Sc-Zn-Ga compound Sc3Zn2Ga (space group #123)
functional: r2SCAN
minimum Sc–Zn interatomic distance: 2.87 angstrom
minimum Sc–Ga interatomic distance: 2.90 angstrom

ordered Ca2Mg0.5Zn0.5 (space group #216)
functional: r2SCAN
minimum Ca–Zn interatomic distance: 3.07 angstrom
NN Mg–Mg separation: 3.21 angstrom
minimum Ca–Mg interatomic distance: 3.61 angstrom